DFT results

[PBEsol+U] BaSrTiSnO6 (space group F-43m): conventional cell volume (40 atoms) = 519.2 Å³, volume per atom = 12.98 Å³
[PBEsol] Mg2SnTiO6 (space group P4/mmm): conventional cell volume (10 atoms) = 118.6 Å³, volume per atom = 11.86 Å³
[r2SCAN+U+rVV10] V6O5F19 (space group Cm): conventional cell volume (60 atoms) = 712.8 Å³
[TM] SrCu2GeO4 (space group I-42m): conventional cell volume (Z = 2) = 200.1 Å³
[rVV10] HfZrTaTe6 (space group Cm): conventional cell volume = 542.7 Å³, number of formula units Z = 2
[PBEsol] GaAl3PSbAs2 (space group Pm): conventional cell volume = 189.2 Å³, number of formula units Z = 1
[SevenNet-l3i5 (machine-learned potential)] BaHfZn2 (space group P4/mmm) (remark: doubtful: it relaxed to a cell whose proportions differ from the given one's by over 8%): conventional cell volume (Z = 1) = 98.50 Å³
[vdW-DF] TaGe (space group F-43m): conventional cell volume (Z = 4) = 206.9 Å³, volume per atom = 25.87 Å³
[PBEsol] bismuth selenide (space group Pccn): conventional cell volume = 611.7 Å³, number of atoms in the cell = 20, volume per atom = 30.58 Å³
[r2SCAN+rVV10] SnS3 (space group P-1): conventional cell volume (Z = 16) = 1611 Å³, volume per atom = 25.17 Å³
[PET-OMAD-S (machine-learned potential)] TaTiW2 (space group Fm-3m): conventional cell volume (Z = 4) = 256.9 Å³
[r²SCAN] Zr3CoIr2Al3 (space group P-62m): conventional cell volume (9 atoms) = 150.8 Å³
[PET-MAD-S 1.6 (machine-learned potential)] Ru5Pt (space group P-62m): conventional cell volume = 82.73 Å³, number of atoms in the cell = 6, volume per atom = 13.79 Å³
[r²SCAN] beta-divanadium nitride: conventional cell volume = 92.97 Å³, number of formula units Z = 3, volume per atom = 10.33 Å³
[rev-vdW-DF2] CdNiTiTe4 (space group R3m): conventional cell volume (hexagonal axes, Z = 3) = 518.7 Å³
[r2SCAN+rVV10] ScInTe2 (space group P-3m1): conventional cell volume = 122.9 Å³, number of atoms in the cell = 4